Computed values

Task: estimate the r2SCAN meta-GGA result for TlBiCd2O6 in P21/c, No. 14.
Answer: mean net atomic charge of Tl from Bader analysis 1.66 e, mean net atomic charge of Bi from Bader analysis 2.58 e, mean net atomic charge of Cd from Bader analysis 1.32 e and mean net atomic charge of O from Bader analysis -1.15 e

Q: What does r²SCAN+rVV10 give for C12H12N4 in C2/c?
A: The mean net atomic charge of C from Bader analysis is 0.12 e, the mean net atomic charge of H from Bader analysis is 0.19 e and the mean net atomic charge of N from Bader analysis is -0.91 e.

Task: estimate the r2SCAN meta-GGA result for CaRhGa4 in Pmma, No. 51.
Answer: mean net atomic charge of Ca from Bader analysis 1.36 e, mean net atomic charge of Rh from Bader analysis -1.15 e and mean net atomic charge of Ga from Bader analysis -0.05 e

Q: What does r2SCAN meta-GGA give for NbAuIn2 in P4/mmm, No. 123?
A: The mean net atomic charge of Nb from Bader analysis is 0.80 e, the mean net atomic charge of Au from Bader analysis is -1.07 e and the mean net atomic charge of In from Bader analysis is 0.14 e.

Task: estimate the r2SCAN meta-GGA result for Al2GeO5 in Cmcm, No. 63.
Answer: mean net atomic charge of Al from Bader analysis 2.59 e, mean net atomic charge of Ge from Bader analysis 2.57 e and mean net atomic charge of O from Bader analysis -1.55 e

Q: What does r2SCAN meta-GGA give for Y6MgCu2 in Immm, No. 71?
A: The mean net atomic charge of Y from Bader analysis is 0.95 e, the mean net atomic charge of Mg from Bader analysis is -1.60 e and the mean net atomic charge of Cu from Bader analysis is -2.06 e.

Task: estimate the r2SCAN meta-GGA result for MnNiAl12 in Amm2, No. 38.
Answer: mean net atomic charge of Ni from Bader analysis -3.73 e and mean net atomic charge of Al from Bader analysis 0.62 e

Q: What does r2SCAN meta-GGA give for Ti5NbRh4 in P4/mmm, No. 123?
A: The mean net atomic charge of Ti from Bader analysis is 1.31 e, the mean net atomic charge of Nb from Bader analysis is -0.64 e and the mean net atomic charge of Rh from Bader analysis is -1.48 e.

Q: What does r²SCAN+rVV10 give for Eu2Cd2As3 in C2/m, No. 12?
A: The mean net atomic charge of Eu from Bader analysis is 1.36 e, the mean net atomic charge of Cd from Bader analysis is 0.39 e and the mean net atomic charge of As from Bader analysis is -1.17 e.

Q: What does r2SCAN meta-GGA give for Sr4Nb5O15 in C2/m, No. 12?
A: The mean net atomic charge of Sr from Bader analysis is 1.64 e, the mean net atomic charge of Nb from Bader analysis is 2.66 e and the mean net atomic charge of O from Bader analysis is -1.32 e.

Q: What does r²SCAN+rVV10 give for C8H5LiO4 in P21/c, No. 14?
A: The mean net atomic charge of Li from Bader analysis is 0.91 e, the mean net atomic charge of H from Bader analysis is 0.20 e, the mean net atomic charge of C from Bader analysis is 0.41 e and the mean net atomic charge of O from Bader analysis is -1.30 e.

Task: estimate the r²SCAN+rVV10 result for K2MgZrSe4 in P2/m, No. 10.
Answer: mean net atomic charge of K from Bader analysis 0.79 e, mean net atomic charge of Mg from Bader analysis 1.69 e, mean net atomic charge of Zr from Bader analysis 2.10 e and mean net atomic charge of Se from Bader analysis -1.34 e

Task: estimate the r²SCAN+rVV10 result for C14H19NO in P21, No. 4.
Answer: mean net atomic charge of C from Bader analysis 0.14 e, mean net atomic charge of H from Bader analysis 0.03 e, mean net atomic charge of O from Bader analysis -1.22 e and mean net atomic charge of N from Bader analysis -1.31 e

Q: What does r2SCAN meta-GGA give for Li4(O2)3 in Cc, No. 9?
A: The mean net atomic charge of Li from Bader analysis is 0.90 e and the mean net atomic charge of O from Bader analysis is -0.60 e.

Q: What does r²SCAN+rVV10 give for SrPd2Bi2 in C2/m, No. 12?
A: The mean net atomic charge of Sr from Bader analysis is 1.44 e, the mean net atomic charge of Pd from Bader analysis is -0.61 e and the mean net atomic charge of Bi from Bader analysis is -0.11 e.

Task: estimate the r2SCAN meta-GGA result for HfCu6Zn5 in Cmmm, No. 65.
Answer: mean net atomic charge of Hf from Bader analysis 1.49 e, mean net atomic charge of Cu from Bader analysis -0.34 e and mean net atomic charge of Zn from Bader analysis 0.11 e

Task: estimate the r²SCAN+rVV10 result for α-PtBi2.
Answer: mean net atomic charge of Pt from Bader analysis -0.85 e and mean net atomic charge of Bi from Bader analysis 0.43 e

Q: What does r²SCAN+rVV10 give for C13H18N2O in P21, No. 4?
A: The mean net atomic charge of C from Bader analysis is 0.18 e, the mean net atomic charge of H from Bader analysis is 0.07 e, the mean net atomic charge of O from Bader analysis is -1.26 e and the mean net atomic charge of N from Bader analysis is -1.19 e.

Q: What does r2SCAN meta-GGA give for Na3BS3 in C2/c, No. 15?
A: The mean net atomic charge of Na from Bader analysis is 0.86 e, the mean net atomic charge of B from Bader analysis is 1.68 e and the mean net atomic charge of S from Bader analysis is -1.42 e.

Task: estimate the r2SCAN meta-GGA result for Ca2LaNi2Pt7 in R-3m, No. 166.
Answer: mean net atomic charge of Ca from Bader analysis 1.42 e, mean net atomic charge of La from Bader analysis 1.70 e, mean net atomic charge of Ni from Bader analysis 0.15 e and mean net atomic charge of Pt from Bader analysis -0.69 e

Task: estimate the r²SCAN+rVV10 result for Ba4SnTe5 in I4.
Answer: mean net atomic charge of Ba from Bader analysis 1.40 e, mean net atomic charge of Sn from Bader analysis 0.74 e and mean net atomic charge of Te from Bader analysis -1.27 e

Task: estimate the r2SCAN meta-GGA result for Mg6Ga5Sn in Immm.
Answer: mean net atomic charge of Mg from Bader analysis 1.51 e, mean net atomic charge of Ga from Bader analysis -1.50 e and mean net atomic charge of Sn from Bader analysis -1.60 e

Q: What does r2SCAN meta-GGA give for AuGeP in C2?
A: The mean net atomic charge of Au from Bader analysis is -0.30 e, the mean net atomic charge of Ge from Bader analysis is 0.45 e and the mean net atomic charge of P from Bader analysis is -0.15 e.

Q: What does r2SCAN meta-GGA give for SrAu8Al4 in I4/mmm, No. 139?
A: The mean net atomic charge of Sr from Bader analysis is 1.43 e, the mean net atomic charge of Au from Bader analysis is -1.06 e and the mean net atomic charge of Al from Bader analysis is 1.75 e.